BiInO3 (R3c) / r2SCAN / lowest optical phonon at the zone centre (negative if imaginary) 79.43 cm⁻¹ / mean lattice thermal conductivity at 300 K 4.222 W/(m K) / lattice thermal conductivity across the c axis at 300 K 4.104 W/(m K) / lattice thermal conductivity along the c axis at 300 K 4.458 W/(m K) / mean lattice thermal conductivity at 300 K with a single isotope of each element 4.223 W/(m K)
CaGeN (P4/nmm), +3% strain applied along the [001] axis / HSE06 / lowest optical phonon at the zone centre (negative if imaginary) 127.8 cm⁻¹
Co4S3OCl4 (P3m1), with the lattice vectors of Ir4S3OCl4 / rVV10 / lowest optical phonon at the zone centre (negative if imaginary) 142.6 cm⁻¹
IrPt2Pd (P4/mmm) / PET-OMat-S (machine-learned potential) / lowest optical phonon at the zone centre (negative if imaginary) 84.10 cm⁻¹